Computed values

Task: estimate the DFT (r2SCAN) result for monoclinic double perovskite Sr₂LuTaO₆.
Answer: avg. Bader charge (Sr) 1.62 e, avg. Bader charge (Lu) 2.18 e, avg. Bader charge (Ta) 3.00 e and avg. Bader charge (O) -1.40 e

Q: What does DFT (r2SCAN) give for Ca₃Ag₂Zn₄ in #12?
A: The avg. Bader charge (Ca) is 1.36 e, the avg. Bader charge (Ag) is -1.01 e and the avg. Bader charge (Zn) is -0.51 e.

Task: estimate the DFT (r2SCAN) result for Mn₂AlC in #160.
Answer: avg. Bader charge (Mn) 0.47 e, avg. Bader charge (Al) 0.41 e and avg. Bader charge (C) -1.35 e

Q: What does DFT (r2SCAN) give for Ba₂Ir₄Sn₅ in #63?
A: The avg. Bader charge (Ba) is 1.28 e, the avg. Bader charge (Ir) is -1.14 e and the avg. Bader charge (Sn) is 0.40 e.

Task: estimate the DFT (r2SCAN) result for Fr₂TlF₄ in #139.
Answer: avg. Bader charge (Fr) 0.92 e, avg. Bader charge (Tl) 1.35 e and avg. Bader charge (F) -0.80 e

Task: estimate the DFT (r2SCAN) result for YZrPt2 in P21/m.
Answer: avg. Bader charge (Y) 1.75 e, avg. Bader charge (Zr) 1.77 e and avg. Bader charge (Pt) -1.76 e

Task: estimate the DFT (r2SCAN) result for La₃Au₇Ga₄ in #12.
Answer: avg. Bader charge (La) 1.63 e, avg. Bader charge (Au) -0.84 e and avg. Bader charge (Ga) 0.25 e

Q: What does DFT (r2SCAN) give for Co2Ni8Ge in C2/m?
A: The avg. Bader charge (Co) is 0.19 e, the avg. Bader charge (Ni) is -0.07 e and the avg. Bader charge (Ge) is 0.15 e.

Q: What does DFT (r2SCAN) give for Zr₃Ti₂Al₃ in #193?
A: The avg. Bader charge (Zr) is 0.89 e, the avg. Bader charge (Ti) is 0.83 e and the avg. Bader charge (Al) is -1.45 e.

Q: What does DFT (r2SCAN) give for Ca₂Cu₃GaGe₄ in #115?
A: The avg. Bader charge (Ca) is 1.41 e, the avg. Bader charge (Cu) is -0.26 e, the avg. Bader charge (Ga) is 0.19 e and the avg. Bader charge (Ge) is -0.55 e.

Task: estimate the DFT (r2SCAN) result for Na₂Ba₂UO₂S₄ in #2.
Answer: avg. Bader charge (Na) 0.87 e, avg. Bader charge (Ba) 1.53 e, avg. Bader charge (U) 2.58 e, avg. Bader charge (O) -1.12 e and avg. Bader charge (S) -1.28 e

Task: estimate the DFT (r2SCAN) result for Mg₂AgZn in #47.
Answer: avg. Bader charge (Mg) 1.55 e, avg. Bader charge (Ag) -1.62 e and avg. Bader charge (Zn) -1.48 e

Q: What does DFT (r2SCAN) give for V14MoAl in P4/mmm?
A: The avg. Bader charge (V) is 0.11 e, the avg. Bader charge (Mo) is -1.06 e and the avg. Bader charge (Al) is -0.43 e.

Q: What does DFT (r2SCAN) give for Ca₃Al₂Sn₂ in #71?
A: The avg. Bader charge (Ca) is 1.38 e and the avg. Bader charge (Sn) is -2.20 e.

Task: estimate the r2SCAN+U+rVV10 result for Cs₃FeBr₅ in #140.
Answer: avg. Bader charge (Cs) 0.84 e, avg. Bader charge (Fe) 1.18 e and avg. Bader charge (Br) -0.74 e

Q: What does r2SCAN+U give for MnAl₂Sb₂(PO₄)₆ in #148?
A: The avg. Bader charge (Mn) is 1.64 e, the avg. Bader charge (Al) is 2.63 e, the avg. Bader charge (Sb) is 3.29 e, the avg. Bader charge (P) is 3.92 e and the avg. Bader charge (O) is -1.54 e.